First-principles data

| formula | space group | method | result | measured |
|---|---|---|---|---|
| LaSc2Ag2 | P4/mbm | r²SCAN | magnetisation 0.10 T; spin polarisation at Fermi level 23 % | - |
| GaNi6Mn | P4/mmm | r²SCAN | magnetisation 0.86 T; spin polarisation at Fermi level -22 % | - |
| AgBa6P2 | P-31m | r²SCAN+rVV10 | magnetisation 0.022 T; spin polarisation at Fermi level -61 % | - |
| InCoSc | Cmcm | r²SCAN | magnetisation 0.26 T; spin polarisation at Fermi level 48 % | - |
| Zr2NaF8 | C2/m | r²SCAN | magnetisation 0.089 T; spin polarisation at Fermi level 100 % | - |
| Co5MnGe3 | P6_3/mcm | r²SCAN | magnetisation 0.57 T; spin polarisation at Fermi level -10 % | - |
| UNaCl6 | C2/m | r²SCAN+rVV10 | magnetisation 0.051 T | - |
| Pd3TiZr2 | Cmmm | r²SCAN | magnetisation 0.14 T; spin polarisation at Fermi level 16 % | - |
| Al3Ni12Ti | P4/mmm | r²SCAN | magnetisation 0.16 T; spin polarisation at Fermi level -71 % | - |
| YP2O7 | Pa-3 | r²SCAN | magnetisation 0.068 T; spin polarisation at Fermi level -100 % | - |
| Co7Y2B3 | P6/mmm | r²SCAN | magnetisation 0.48 T | saturation moment per atom 0.11 μB |
| C12H8Br2N4Ni | Fdd2 | r²SCAN+rVV10 | magnetisation 0.071 T | - |
| EuBaLiO3 | Cmcm | r²SCAN | magnetisation 0.77 T | - |
| CrTlGe2Br8 | P-3 | r²SCAN+U+rVV10 | magnetisation 0.10 T | - |
| Sn3La5C | P6_3/mcm | r²SCAN | magnetisation 0.039 T; spin polarisation at Fermi level -50 % | - |
| AlEuF6 | Fm-3m | r²SCAN | magnetisation 0.53 T | - |